Calculated properties

compound & symmetry & method & remark & ΔH_f [eV atom⁻¹] \\
\hline
FeSiO4 & C2/c & r2SCAN+U & - & -2.02 \\
Ra3In2MoO9 & P-3m1 & r2SCAN & - & -2.46 \\
Ba4ZnGa & P4/mmm & r2SCAN+rVV10 & - & -0.24 \\
MnFe4Pt3Ni4 & Pmmm & MACE-MPA-0 (machine-learned potential) & - & -0.16 \\
ordered CuSe0.5S0.5 & P-4m2 & r2SCAN & - & -0.24 \\
ordered In0.5Al0.5Se & C2/c & SevenNet-l3i5 (machine-learned potential) & doubtful: it relaxed to a cell whose proportions differ from the given one's by over 8% & -0.70 \\
KZnAs & P63/mmc & HSE06 & - & -0.55 \\
Ir2Si & P-62m & PET-OMat-S (machine-learned potential) & - & -0.34 \\
KCuFeSe2 & I-4m2 & r2SCAN & - & -0.69 \\
LiPo4Te3 & P3121 & r2SCAN+rVV10 & - & -0.20 \\
ordered Rb0.5Cs0.5ScSe2 & P-6m2 & PBEsol & - & -1.60 \\
Zr5InPb3 & P63/mcm & r2SCAN & - & -0.41 \\
IrSnTe & P21/c & SevenNet-l3i5 (machine-learned potential) & - & -0.36 \\
ScMgIr4 & F-43m & r2SCAN & - & -0.54 \\
Na4BaAs2 & R-3m & RPA@r2SCAN & - & -0.76 \\
PrBiHf2O7 & Ima2 & r2SCAN & - & -3.21 \\